Crystal	Symmetry	Case	Method	Remark	Result
SnSeS	P6₃mc, hexagonal	-	r2SCAN+rVV10	-	isochoric heat capacity (50 K) 21.3 J/(mol K); isochoric heat capacity (100 K) 45.9 J/(mol K); isochoric heat capacity (200 K) 64.8 J/(mol K); isochoric heat capacity (298 K) 69.9 J/(mol K); isochoric heat capacity (600 K) 73.5 J/(mol K); isochoric heat capacity (1000 K) 74.4 J/(mol K)
Sr2Cu6P5	I4/mmm	-	r2SCAN	-	energy above hull 13 meV/atom; cohesive energy 3.91 eV/atom; states at Fermi level 0.19 per eV per atom; unenhanced Sommerfeld coefficient 5.7 mJ/(mol K²); density 5.75 g/cm³
CaLa₂Bi₉	P4/mmm, tetragonal	-	r2SCAN+rVV10	-	energy above hull 35 meV/atom; cohesive energy 3.37 eV/atom; states at Fermi level 0.53 per eV per atom; unenhanced Sommerfeld coefficient 15.0 mJ/(mol K²); density 9.94 g/cm³; formation energy with spin-orbit coupling -0.553 eV/atom
KCd₂F₆	P3̄1m, trigonal	-	r2SCAN	-	energy above hull 93 meV/atom; cohesive energy 3.17 eV/atom; states at Fermi level 0.53 per eV per atom; unenhanced Sommerfeld coefficient 11.25 mJ/(mol K²); density 3.90 g/cm³
Ag2Au8Zn3	Cmmm	-	r2SCAN	-	energy above hull 89 meV/atom; cohesive energy 2.95 eV/atom; states at Fermi level 0.26 per eV per atom; unenhanced Sommerfeld coefficient 7.9 mJ/(mol K²); density 14.05 g/cm³; formation energy with spin-orbit coupling -0.060 eV/atom
RuAl₂	Fm3̄m, cubic	-	PBEsol+DMFT	-	electronic heat capacity coefficient γ 3.279 mJ/(mol K²)
amorphous Ge₁₈Sb₁₇Se₆₅	-	-	r2SCAN+rVV10	a learned potential made the glass	vibrational entropy at 300 K 5.04 k_B per atom; zero-point energy 25.9 meV/atom
PtAsTe4	C2/m	-	r2SCAN+rVV10	-	energy above hull 85 meV/atom; cohesive energy 3.37 eV/atom; states at Fermi level 0.40 per eV per atom; unenhanced Sommerfeld coefficient 5.70 mJ/(mol K²); density 8.25 g/cm³; formation energy with spin-orbit coupling -0.158 eV/atom
Ac₄Al₃CrO₁₂	Im3̄m, cubic	-	r2SCAN, quasi-harmonic to first order, at constant pressure, with the electrons' part, if any	-	heat capacity at constant pressure at 300 K by r2SCAN 394 J/(mol K)
Co₆₁Ga₂₀Zr₁₉ glass	-	-	r2SCAN	a learned potential made the glass	vibrational entropy at 300 K 4.02 k_B per atom; zero-point energy 31.4 meV/atom
Gd6CoTe2	P-62m	-1% uniaxial strain along [0001]	PBEsol+DMFT	-	electronic heat capacity coefficient γ 18.162 mJ/(mol K²)
LaNi2In	Pmma	-	PBEsol+DMFT	-	electronic heat capacity coefficient γ 6.192 mJ/(mol K²)
Fe4Pd15Sn	P4/mmm	-	r2SCAN	-	energy above hull 10 meV/atom; cohesive energy 4.39 eV/atom; states at Fermi level 0.41 per eV per atom; unenhanced Sommerfeld coefficient 19.4 mJ/(mol K²); density 10.93 g/cm³; formation energy with spin-orbit coupling -0.213 eV/atom
Mg2Si2AsP3	C2	-	PBEsol	-	mean linear thermal expansion coefficient at 300 K 1.855 10⁻⁶/K; mean Grüneisen parameter at 300 K 0.238; heat capacity at constant pressure at 300 K 169.84 J/(mol K); entropy at 298.15 K 197.60 J/(mol K)
MgZr(BO₃)₂	R3̄, rhombohedral	-	r2SCAN, quasi-harmonic to first order, at constant pressure, with the electrons' part, if any	-	heat capacity at constant pressure at 300 K by r2SCAN 158 J/(mol K)
MoP (molybdenum phosphide)	I4₁md, tetragonal	-	r2SCAN	-	isochoric heat capacity (50 K) 4.6 J/(mol K); isochoric heat capacity (100 K) 18.2 J/(mol K); isochoric heat capacity (200 K) 35.8 J/(mol K); isochoric heat capacity (298 K) 42.6 J/(mol K); isochoric heat capacity (600 K) 47.8 J/(mol K); isochoric heat capacity (1000 K) 49.2 J/(mol K)